Simulation summary

Calculations on TiMoCN (R3m, No. 160) with r2SCAN meta-GGA yield a unit cell volume (hexagonal axes) of 120.4 Å³ and a number of formula units Z of 3.

With HISS, we obtain for Mn<sub>2</sub>FeC<sub>6</sub>As<sub>6</sub> (P-31m, No. 162) a unit cell volume (15 atoms) of 324.5 Å³.

Calculations on BaLaFe<sub>2</sub>O<sub>5</sub> (P4/mmm, No. 123) with r2SCAN meta-GGA yield a unit cell volume (Z = 2) of 244.4 Å³.

With SCAN0, we obtain for BeCu2SiTe4 (I-42m) a unit cell volume (Z = 2) of 393.9 Å³.

With r2SCAN+rVV10, we obtain for RaAsS3 (Cmc21) a unit cell volume of 1087 Å³, a number of formula units Z of 8 and a volume per atom of 27.17 Å³.

With PET-MAD-S 1.6 (machine-learned potential), we obtain for LuYOsAg (F-43m, No. 216) a unit cell volume (Z = 4) of 331.0 Å³.

Calculations on α-tin telluride with optB86b-vdW yield a unit cell volume (hexagonal axes, 6 atoms) of 193.0 Å³.

Calculations on Ba<sub>2</sub>Ca<sub>3</sub>Bi<sub>3</sub>O<sub>12</sub> (P-62m, No. 189) with r2SCAN meta-GGA yield a unit cell volume of 304.8 Å³ and a number of atoms in the cell of 20.

With r2SCAN+rVV10, we obtain for NbAg<sub>3</sub>Po<sub>4</sub> (P-43m, No. 215) a unit cell volume (Z = 1) of 267.8 Å³.

With DFT (PBEsol), we obtain for Hf<sub>3</sub>VRh<sub>4</sub> (I4/mmm, No. 139) a unit cell volume of 257.3 Å³ and a number of atoms in the cell of 16.

With r2SCAN+rVV10, we obtain for lead(II) oxide (Pmn2<sub>1</sub>, No. 31) a unit cell volume (Z = 2) of 74.87 Å³.

Calculations on magnesium tantalate (Pmn2<sub>1</sub>, No. 31) with DFT (PBEsol) yield a unit cell volume of 212.1 Å³, a number of formula units Z of 2 and a volume per atom of 11.78 Å³.

Calculations on CaIn<sub>2</sub>Sn<sub>2</sub> (Cmmm, No. 65) with DFT (PBE) yield a unit cell volume (Z = 4) of 544.2 Å³.

Calculations on CoNi (P-3m1, No. 164) with r2SCAN meta-GGA yield a unit cell volume of 42.40 Å³ and a number of formula units Z of 2.

With LAK, we obtain for hafnium nitride (P6<sub>3</sub>/mmc, No. 194) a unit cell volume of 48.88 Å³ and a number of formula units Z of 2.

Calculations on MgHfZrCu (P4mm) with r2SCAN meta-GGA yield a unit cell volume of 78.72 Å³, a number of atoms in the cell of 4 and a volume per atom of 19.68 Å³.

Calculations on Mg<sub>2</sub>HfSiO<sub>6</sub> (R3, No. 146) with MACE-MPA-0 (machine-learned potential) yield a unit cell volume (hexagonal axes, 30 atoms) of 307.9 Å³.

With r2SCAN meta-GGA, we obtain for cubic perovskite cesium tin chloride a unit cell volume (5 atoms) of 173.4 Å³.

With BEEF-vdW, we obtain for LaRu<sub>2</sub>P<sub>2</sub> (I4/mmm, No. 139) a unit cell volume of 178.9 Å³ and a number of formula units Z of 2.

Calculations on SrPtAs<sub>2</sub>O<sub>5</sub> (P2<sub>1</sub>/c, No. 14) with r2SCAN meta-GGA yield a unit cell volume of 570.2 Å³ and a number of atoms in the cell of 36.

With DFT-LDA, we obtain for anatase-type tin dioxide (I4<sub>1</sub>/amd, No. 141) a unit cell volume (12 atoms) of 159.0 Å³ and a volume per atom of 13.25 Å³.

Calculations on Ca7SnGe12O32 (Cm) with HSE06 hybrid DFT yield a unit cell volume of 1225 Å³, a number of formula units Z of 2 and a volume per atom of 11.78 Å³.

Calculations on KCdCl<sub>2</sub>Br (P4/mmm, No. 123) with PET-OMAD-S+D3(BJ) (machine-learned potential) yield a unit cell volume of 140.0 Å³, a number of atoms in the cell of 5 and a volume per atom of 28.01 Å³.

With r2SCAN+rVV10, we obtain for TlCuRuCl6 (P21) a unit cell volume of 443.3 Å³ and a number of formula units Z of 2.

Calculations on LaAuO (P4/nmm) with r2SCAN meta-GGA yield a unit cell volume (6 atoms) of 124.0 Å³.

Calculations on nickel sulfate (Cmcm, No. 63) with HSE06 hybrid DFT yield a unit cell volume (Z = 4) of 260.2 Å³.

With DFT (PBEsol), we obtain for NbAu<sub>2</sub> (P6/mmm, No. 191) a unit cell volume (3 atoms) of 50.41 Å³.

Calculations on LiHoO<sub>2</sub> (R-3m, No. 166) with HSE06 hybrid DFT yield a unit cell volume (hexagonal axes, 12 atoms) of 146.1 Å³.

With r2SCAN+rVV10, we obtain for Hg2TeCl2 (P21/m) a unit cell volume (Z = 2) of 291.9 Å³.

With rev-vdW-DF2, we obtain for Ge<sub>2</sub>Ga<sub>2</sub>Te<sub>5</sub> (P-3m1, No. 164) a unit cell volume (Z = 1) of 244.4 Å³.

Calculations on Ta<sub>5</sub>W<sub>3</sub> (P4/mmm, No. 123) with r2SCAN meta-GGA yield a unit cell volume (8 atoms) of 136.9 Å³.

With DFT (PBEsol), we obtain for TiRhPtCu (P-1, No. 2) a unit cell volume (Z = 1) of 54.32 Å³.